Simulation summary

## MgCN₂ in R3̄m, #166
PET-OMAD-S (machine-learned potential) results
cell volume (hexagonal axes): 130.1 Å³
number of formula units Z: 3

## Fe₃As in Pm3̄m, #221
GGA-PBEsol results
cell volume (Z = 1): 46.31 Å³

## PdRhRu₁₂ in P2/m, #10
MACE-MPA-0 (machine-learned potential) results
cell volume (Z = 1): 197.7 Å³

## Ga₄V₂O₁₁ in P2₁3, #198
r²SCAN results
cell volume (68 atoms): 971.7 Å³
volume per atom: 14.29 Å³

## Cu₂HgTiSSe₃ in Cm, #8
HISS+SOC results
cell volume (16 atoms): 361.1 Å³

## BaSrRhNiO₆ in F4̄3m, #216
GGA-PBEsol results
remark: doubtful
cell volume (Z = 4): 478.4 Å³

## WTaCuAl5 in P4/mmm
MACE-MPA-0 (machine-learned potential) results
cell volume (8 atoms): 118.1 Å³

## InAl6P6Sb in R3m
PET-OMAD-S (machine-learned potential) results
cell volume (hexagonal axes, 42 atoms): 932.0 Å³